We ran r2SCAN on VCd2Ge (space group P4/mmm) (remark: another spin order may be lower) and found that its total magnetic moment is 2.61 μB per formula unit.

When CuMg2GaS4 (space group I-4) is calculated with r2SCAN, the total magnetic moment is 0.00 μB per formula unit.